| crystal | space group | method | electron-phonon resistivity at 300 K along the direction of highest conductivity [uOhm cm] |
|---|---|---|---|
| orthorhombic Hf4AlC2 | Cmcm | r²SCAN | 20.32 |
| Ba7LaRh3 | Cm | r²SCAN | 46.09 |